{"compound": "Ca4OSb2", "space_group": "P21/m", "method": "r²SCAN+rVV10", "energy above hull [meV/atom]": 120, "cohesive energy [eV/atom]": 4.23, "density [g/cm³]": 3.61, "formation energy with spin-orbit coupling [eV/atom]": -1.761}
{"compound": "HgK2Se2", "space_group": "C2/m", "method": "r²SCAN+rVV10", "energy above hull [meV/atom]": 22, "cohesive energy [eV/atom]": 2.57, "density [g/cm³]": 4.05, "formation energy with spin-orbit coupling [eV/atom]": -0.982}
{"compound": "CsIO8S2", "space_group": "C2/m", "method": "DFT (r2SCAN)", "energy above hull [meV/atom]": 0.0, "cohesive energy [eV/atom]": 3.83, "density [g/cm³]": 3.31, "formation energy with spin-orbit coupling [eV/atom]": -1.286}
{"compound": "I6InK5", "space_group": "C2/m", "method": "r²SCAN+rVV10", "energy above hull [meV/atom]": 14, "cohesive energy [eV/atom]": 2.82, "density [g/cm³]": 3.47, "formation energy with spin-orbit coupling [eV/atom]": -1.469}
{"compound": "Sc2Se3", "space_group": "Immm", "method": "DFT (r2SCAN)", "energy above hull [meV/atom]": 27, "cohesive energy [eV/atom]": 5.07, "density [g/cm³]": 4.43, "measured": "Sc2Se3 (Fddd): cohesive energy = 4.91 eV per atom (heats of formation); Sc2Se3 (Sc2S3 type, orthorhombic, Fddd): density = 4.55 g/cm³ (298 K)"}
{"compound": "Cl8Cu2MnRb", "space_group": "P-1", "method": "r²SCAN+U+rVV10", "energy above hull [meV/atom]": 58, "density [g/cm³]": 3.11}
{"compound": "SSeSr2", "space_group": "R-3m", "method": "r²SCAN+rVV10", "energy above hull [meV/atom]": 6, "cohesive energy [eV/atom]": 4.85, "density [g/cm³]": 4.13}
{"compound": "Br6CaKPr", "space_group": "P-31c", "method": "r²SCAN+rVV10", "remark": "4f levels left out", "energy above hull [meV/atom]": 48, "density [g/cm³]": 3.52}
{"compound": "AcNbO6Sr2", "space_group": "P21/c", "method": "DFT (r2SCAN)", "energy above hull [meV/atom]": 41, "cohesive energy [eV/atom]": 6.31, "density [g/cm³]": 6.31, "formation energy with spin-orbit coupling [eV/atom]": -3.246}
{"compound": "Fe7O8", "space_group": "P-1", "method": "r²SCAN+U", "energy above hull [meV/atom]": 69, "density [g/cm³]": 5.44}
{"compound": "Br8MnPb2Sr", "space_group": "P2/m", "method": "r²SCAN+U+rVV10", "energy above hull [meV/atom]": 59, "density [g/cm³]": 4.92, "formation energy with spin-orbit coupling [eV/atom]": -1.340}
{"compound": "KYPuCl6", "space_group": "P-31c", "method": "r²SCAN+rVV10", "energy above hull [meV/atom]": 58, "cohesive energy [eV/atom]": 4.34, "density [g/cm³]": 3.45, "formation energy with spin-orbit coupling [eV/atom]": -2.431}
{"compound": "Na2CaHfSe4", "space_group": "P2/m", "method": "DFT (r2SCAN)", "energy above hull [meV/atom]": 31, "cohesive energy [eV/atom]": 4.29, "density [g/cm³]": 4.93, "formation energy with spin-orbit coupling [eV/atom]": -1.700}
{"compound": "perovskite CrO3Pu", "method": "r²SCAN+U", "energy above hull [meV/atom]": 0.0, "density [g/cm³]": 9.97, "formation energy with spin-orbit coupling [eV/atom]": -2.987, "measured": "density = 9.727 g/cm³ (perovskite, from unit-cell volume)"}
{"compound": "La7Mo7O30", "space_group": "R-3", "method": "r²SCAN+U", "energy above hull [meV/atom]": 1, "density [g/cm³]": 6.09}
{"compound": "Br6In2MgPb", "space_group": "R3", "method": "r²SCAN+rVV10", "energy above hull [meV/atom]": 67, "cohesive energy [eV/atom]": 2.97, "density [g/cm³]": 4.77, "formation energy with spin-orbit coupling [eV/atom]": -1.028}
{"compound": "orthorhombic perovskite barium cerate", "space_group": "Pnma", "method": "DFT (r2SCAN)", "energy above hull [meV/atom]": 0.0, "cohesive energy [eV/atom]": 6.33, "density [g/cm³]": 6.30, "measured": "density = 6.355 g/cm³ (perovskite type, X-ray cell volume)"}
{"compound": "F8K6Mn", "space_group": "Fm-3m", "method": "r²SCAN+U", "energy above hull [meV/atom]": 14, "density [g/cm³]": 2.55}
{"compound": "Cu2F6Zn", "space_group": "Pnnm", "method": "DFT (r2SCAN)", "energy above hull [meV/atom]": 44, "cohesive energy [eV/atom]": 3.66, "density [g/cm³]": 4.72}
{"compound": "Ca3SbTe", "space_group": "Cmce", "method": "r²SCAN+rVV10", "energy above hull [meV/atom]": 89, "cohesive energy [eV/atom]": 3.71, "density [g/cm³]": 3.88, "formation energy with spin-orbit coupling [eV/atom]": -1.317}
{"compound": "Cs3F7La", "space_group": "Cm", "method": "DFT (r2SCAN)", "energy above hull [meV/atom]": 72, "cohesive energy [eV/atom]": 4.29, "density [g/cm³]": 4.05}
{"compound": "C30H38S12", "space_group": "P-1", "method": "r²SCAN+rVV10", "energy above hull [meV/atom]": 130, "cohesive energy [eV/atom]": 4.49, "density [g/cm³]": 1.55}
{"compound": "C18H16N2O2", "space_group": "Pnc2", "method": "r²SCAN+rVV10", "energy above hull [meV/atom]": 192, "cohesive energy [eV/atom]": 5.15, "density [g/cm³]": 1.46}
{"compound": "As2HLiSr3", "space_group": "Pnma", "method": "DFT (r2SCAN)", "energy above hull [meV/atom]": 0.0, "cohesive energy [eV/atom]": 3.33, "density [g/cm³]": 4.11}
{"compound": "Ca2F8MgSr", "space_group": "P2/m", "method": "DFT (r2SCAN)", "energy above hull [meV/atom]": 81, "cohesive energy [eV/atom]": 5.29, "density [g/cm³]": 3.58}
{"compound": "AsLiRb2S4", "space_group": "Fddd", "method": "r²SCAN+rVV10", "energy above hull [meV/atom]": 31, "cohesive energy [eV/atom]": 3.33, "density [g/cm³]": 2.84}
{"compound": "Ba2F5O8Si2Y3", "space_group": "Pba2", "method": "DFT (r2SCAN)", "energy above hull [meV/atom]": 3, "cohesive energy [eV/atom]": 6.47, "density [g/cm³]": 4.77}
{"compound": "IrPS", "space_group": "P213", "method": "DFT (r2SCAN)", "energy above hull [meV/atom]": 14, "cohesive energy [eV/atom]": 5.36, "density [g/cm³]": 9.31, "formation energy with spin-orbit coupling [eV/atom]": -0.861, "measured": "IrPS (pyrite type): density = 9.4 g/cm³ (298 K, X-ray density)"}
{"compound": "PbCd2HfO6", "space_group": "R3", "method": "DFT (r2SCAN)", "energy above hull [meV/atom]": 39, "cohesive energy [eV/atom]": 4.76, "density [g/cm³]": 8.87, "formation energy with spin-orbit coupling [eV/atom]": -1.897}
{"compound": "AsLiMn", "space_group": "P4/nmm", "method": "DFT (r2SCAN)", "energy above hull [meV/atom]": 0.0, "cohesive energy [eV/atom]": 3.27, "density [g/cm³]": 4.17, "measured": "density = 4.02 g/cm³ (LiMnP type, measured density)"}
{"compound": "K2O7Rb2V2", "space_group": "C2/m", "method": "DFT (r2SCAN)", "energy above hull [meV/atom]": 28, "cohesive energy [eV/atom]": 4.94, "density [g/cm³]": 3.18}
{"compound": "SiS2", "space_group": "C2", "method": "r²SCAN+rVV10", "energy above hull [meV/atom]": 75, "cohesive energy [eV/atom]": 4.33, "density [g/cm³]": 2.01, "measured": "SiS2 (Ibam): cohesive energy = 4.21 eV per atom (heats of formation); SiS2 (orthorhombic, Ibam): density = 2.04 g/cm³"}